Within PET-OMat-S (machine-learned potential), Li3CaMnAs3 (space group #148) is found to have a conventional cell volume (hexagonal axes, Z = 6) of 948.7 Å³ and a volume per atom of 19.77 Å³. Li2Sn (space group #225) was studied in optB86b-vdW, where its conventional cell volume (Z = 4) equals 280.7 Å³. TaZnGaAl (space group #119) was studied in HSE, where its unit-cell volume (Z = 2) equals 124.7 Å³ and its volume per atom equals 15.59 Å³. ordered Ta0.625Nb0.375 (space group #229) was studied in r²SCAN-L, where its conventional cell volume equals 291.2 Å³, its number of atoms in the cell equals 16 and its volume per atom equals 18.20 Å³. Within r²SCAN, Ag7AsS6 (space group P213) is found to have a unit cell volume of 1161 Å³ and a number of atoms in the cell of 56. Hf3N2 (space group #160) was studied in PET-OMat-S (machine-learned potential), where its volume of the conventional unit cell (hexagonal axes, Z = 3) equals 209.9 Å³. Hg3Bi2I2 (space group P-1) was studied in vdW-DF3-opt2, where its volume of the conventional unit cell (7 atoms) equals 267.4 Å³. Within revPBE+D3(BJ), ordered GaAs0.25Sb0.75 (space group #215) is found to have a volume of the conventional unit cell of 216.1 Å³ and a number of atoms in the cell of 8. Rb2SrSnTe4 (space group #121) was studied in PET-MAD-S 1.6 (machine-learned potential), where its volume of the unit cell (Z = 2) equals 632.8 Å³. Within GGA-PBE, BaCaFeNbO6 (space group #216) (remark: not the ground state) is found to have a unit cell volume of 522.1 Å³ and a number of formula units Z of 4. Within HSE, FeAuF6 (space group #148) is found to have a cell volume V (hexagonal axes) of 350.3 Å³ and a number of atoms in the cell of 24. Within GGA-PBEsol, Ho2O2S (space group #164) is found to have a unit cell volume of 79.31 Å³, a number of formula units Z of 1 and a volume per atom of 15.86 Å³.